r²SCAN predicts that BaRh (space group Cmcm) has an energy above hull of 6 meV/atom, a cohesive energy of 3.96 eV/atom, a states at Fermi level of 0.62 per eV per atom, an unenhanced Sommerfeld coefficient of 2.92 mJ/(mol K²) and a density of 6.55 g/cm³.